We ran PBEsol on ZnHfN$_2$ (I$\bar{4}$2d) and found that its lowest optical phonon at the zone centre (negative if imaginary) is 130.5 cm⁻¹, its mean electronic relative permittivity is 6.929, its long-wavelength refractive index (mean over directions) is 2.632 and its birefringence (extraordinary less ordinary index) is 0.061.
We ran SOGGA on In$_5$GaAs$_2$Sb$_4$ (C2) ((001)-plane biaxial strain: +4.5%, cell clamped out of plane) and found that its lowest optical phonon at the zone centre (negative if imaginary) is 44.97 cm⁻¹.
We ran SOGGA on K$_2$S$_2$O$_5$ (P2$_1$/m) and found that its lowest optical phonon at the zone centre (negative if imaginary) is 54.69 cm⁻¹.
When YPtAuAg (I$\bar{4}$m2) (uniaxial strain ∥ [001]: +1%, transverse dimensions constant) is calculated with PBEsol, the lowest optical phonon at the zone centre (negative if imaginary) is 90.92 cm⁻¹.
When W$_5$Fe (P4/mmm) is calculated with HSE12s, the lowest optical phonon at the zone centre (negative if imaginary) is 79.90 cm⁻¹.
When rock-salt indium arsenide (Fm$\bar{3}$m) (under uniaxial strain of -3% in the [110] direction) is calculated with PBEsol, the lowest optical phonon at the zone centre (negative if imaginary) is 119.6 cm⁻¹.
We ran PBEsol on In$_3$Ga (Pm$\bar{3}$m) (fixed Mg$_3$Ga cell) and found that its lowest optical phonon at the zone centre (negative if imaginary) is 71.63 cm⁻¹.
We ran SevenNet-0 (machine-learned potential) on HfMn$_2$O$_6$ (P$\bar{3}$1m) (remark: not the ground state) and found that its lowest optical phonon at the zone centre (negative if imaginary) is 137.3 cm⁻¹.
We ran PET-MAD-S 1.6 (machine-learned potential) on V$_2$PdAgS$_4$ (P$\bar{3}$m1) and found that its lowest optical phonon at the zone centre (negative if imaginary) is 34.93 cm⁻¹.
We ran PBEsol on BaSrMo$_2$O$_8$ (Pm) (-1.6% biaxial strain parallel to (100)) and found that its lowest optical phonon at the zone centre (negative if imaginary) is 42.65 cm⁻¹.
We ran PBEsol on titanium ditelluride (Fd$\bar{3}$m) and found that its lowest optical phonon at the zone centre (negative if imaginary) is 74.47 cm⁻¹.
We ran PBEsol on CoNi$_7$ (P$\bar{6}$m2) and found that its lowest optical phonon at the zone centre (negative if imaginary) is 140.6 cm⁻¹.
We ran EAM (force field) on Mo3Ag (P2/m) and found that its lowest optical phonon at the zone centre (negative if imaginary) is 88.98 cm⁻¹.
When CuInBi (P6$_3$mc) is calculated with PET-OMat-S (machine-learned potential), the lowest optical phonon at the zone centre (negative if imaginary) is 34.08 cm⁻¹.
When HgCd$_2$S$_2$Se (R3m) is calculated with LDA, the lowest optical phonon at the zone centre (negative if imaginary) is 25.51 cm⁻¹.
When AcZn$_2$VN$_4$ (I$\bar{4}$2m) (under uniaxial strain of +1% in the [001] direction) is calculated with r2SCAN, the lowest optical phonon at the zone centre (negative if imaginary) is 133.6 cm⁻¹, the mean electronic relative permittivity is 8.075 and the long-wavelength refractive index (mean over directions) is 2.842.